Computed values

Q: What does r2SCAN and r2SCAN+rVV10 give for orthorhombic Sb3AsS6 [Cmc2_1, No. 36] (remark: has imaginary modes)?
A: The electronic permittivity is 8.30, the refractive index is 2.88, the birefringence is 0.055, the reflectance below the gap is 0.235, the electronic polarisability is 45.7 Å³ per formula unit and the highest polar longitudinal frequency is 376 cm-1.

Q: What does r²SCAN give for monoclinic Sc2RuGa2 [C2/m, No. 12]?
A: The colour CIELAB (L*) is 77, the colour CIELAB (a*) is 2, the colour CIELAB (b*) is 4 and the colour CIELAB (C*) is 5.

Task: estimate the HSE06 + spin-orbit coupling result for orthorhombic GeSb2Te4 [Pbam, No. 55].
Answer: undoped Seebeck coefficient (c, 300 K) 139 μV/K, undoped Seebeck coefficient (c, 600 K) 33 μV/K and undoped Seebeck coefficient (c, 900 K) -21 μV/K

Q: What does r²SCAN give for Cu6TaVTe8 [P-4m2]?
A: The volume is 26 Å³/atom.

Task: estimate the r2SCAN+rVV10 result for rhombohedral Rb4HgBi2 [R-3m, No. 166].
Answer: hole mass (in the ab plane) 2.0 m_e and hole mass (along c) 14 m_e

Task: estimate the r2SCAN+rVV10 with HSE06 band edges result for N on Te's site in Na14Mg2Te9 [P-3] (site 6g at 0.05 0.69 0.66).
Answer: zero phonon line (hole capture at charge -1) 1.57 eV, relaxation energy (hole capture at charge -1) 0.64 eV, mean phonon energy (hole capture at charge -1) 27 meV, lower bound on the Huang Rhys factor (hole capture at charge -1) 23.8, classical barrier to nonradiative capture (hole capture at charge -1) 0.34 eV and emission peak if radiative (hole capture at charge -1) 0.93 eV

Q: What does r²SCAN give for trigonal Rh3GaSb [P3m1, No. 156]?
A: The magnetic moment is 0.0 μB/atom.

Task: estimate the evGW0@r2SCAN result for orthorhombic AlBiO4 [Cmcm, No. 63].
Answer: calculated smallest direct gap 2.042 eV